First-principles data

[GGA-PBEsol] AlTlPAs (R3m, #160): unit cell volume (hexagonal axes, Z = 3) = 298.5 Å³, volume per atom = 24.87 Å³
[SevenNet-0 (machine-learned potential)] AlGe2TaO8 (I-4m2, #119): cell volume = 258.8 Å³, number of atoms in the cell = 24
[SevenNet-0 (machine-learned potential)] MnIr2Si (Fm-3m): volume of the conventional unit cell = 215.5 Å³, number of formula units Z = 4, volume per atom = 13.47 Å³
[r²SCAN+D3(BJ)-ATM] RhKTe2 (P-3m1, #164): volume of the conventional unit cell (4 atoms) = 111.1 Å³, volume per atom = 27.77 Å³
[HSE] Pb4ZnS3Se2 (I4mm): conventional cell volume = 529.0 Å³, number of atoms in the cell = 20
[GGA-PBEsol] Bi3InSe2Te4 (Imm2, #44): unit cell volume (20 atoms) = 601.0 Å³, volume per atom = 30.05 Å³
[r²SCAN] Pt2FeMn (Pmmm, #47): cell volume = 57.12 Å³, number of atoms in the cell = 4
[PET-OMat-S (machine-learned potential)] Mn4NiCo3 (Im-3m, #229): volume of the conventional unit cell (Z = 2) = 189.6 Å³
[r²SCAN] AlNi2Ti2 (P4/mbm, #127): cell volume V = 137.8 Å³, number of atoms in the cell = 10
[MACE-MPA-0 (machine-learned potential)] BiScO2Se (I4mm, #107): volume of the conventional unit cell (Z = 2) = 172.1 Å³
[r²SCAN] Ti5B2Se (I4/mcm, #140): conventional cell volume = 424.6 Å³, number of atoms in the cell = 32
[MACE-MPA-0 (machine-learned potential)] Al6Cr5 (Immm, #71) (remark: not the ground state): conventional cell volume (Z = 2) = 321.6 Å³, volume per atom = 14.62 Å³
[r²SCAN] RbK3Te2O6 (P-3, #147): unit cell volume = 253.2 Å³, number of formula units Z = 1
[r²SCAN] RhRaP (P2_13, #198): unit cell volume = 287.8 Å³, number of atoms in the cell = 12
[r²SCAN] TlCdK (Imma, #74): volume of the unit cell = 375.7 Å³, number of formula units Z = 4
[MACE-MPA-0 (machine-learned potential)] HfZrGe2O8 (Pm): cell volume V = 136.2 Å³, number of formula units Z = 1
[PET-OMat-S (machine-learned potential)] ZnCd3SeS2Te (Cm): cell volume V (16 atoms) = 446.3 Å³
[r²SCAN+D4] La4O4Te (I4/mmm, #139): unit-cell volume = 434.3 Å³, number of formula units Z = 2
[DFT-LDA] ZnAg2F4 (I4/mmm, #139): volume of the conventional unit cell (14 atoms) = 180.9 Å³
[GGA-PBEsol] Pb2SbTaO6 (Amm2, #38): unit cell volume (20 atoms) = 307.5 Å³
[HISS+SOC] CdHgSe2 (R3m, #160): cell volume V (hexagonal axes) = 683.6 Å³, number of formula units Z = 6, volume per atom = 28.48 Å³
[SevenNet-0 (machine-learned potential)] CaAs2 (Cmcm, #63) (remark: doubtful: it relaxed to a cell whose proportions differ from the given one's by over 8%): unit cell volume (Z = 4) = 276.7 Å³
[GGA-PBEsol] KInSi (P-6m2): volume of the conventional unit cell = 92.64 Å³, number of atoms in the cell = 3, volume per atom = 30.88 Å³
[PET-OMAD-S (machine-learned potential)] ScGaN2 (P4/mmm): unit-cell volume = 41.75 Å³, number of formula units Z = 1, volume per atom = 10.44 Å³